First-principles data

Crystal & Symmetry & Theory & Result \\
\hline
chalcopyrite lithium indium disulfide & - & DFT (PBE) & conventional cell volume 373.9 Å³; number of formula units Z 4 \\
CoPdSi & F-43m & PET-OMat-S (machine-learned potential) & conventional cell volume (Z = 4) 166.8 Å³ \\
GaAl4P4Bi & R3m & GFN1-xTB (tight binding) & conventional cell volume (hexagonal axes, 30 atoms) 727.6 Å³ \\
Zr6In5Al & Immm & DFT (r2SCAN) & conventional cell volume (24 atoms) 515.8 Å³ \\
MoCuRu3Ni3 & Pmm2 & DFT (PBEsol) & conventional cell volume 99.27 Å³; number of formula units Z 1 \\
Sr3P2S8 & Cm & r2SCAN+rVV10 & conventional cell volume (Z = 2) 613.6 Å³; volume per atom 23.60 Å³ \\
CdCoPuO6 & P-31c & r2SCAN+U & conventional cell volume 220.5 Å³; number of formula units Z 2 \\
Ba2NdIn & Fm-3m & MACE-MPA-0 (machine-learned potential) & conventional cell volume (Z = 4) 638.6 Å³ \\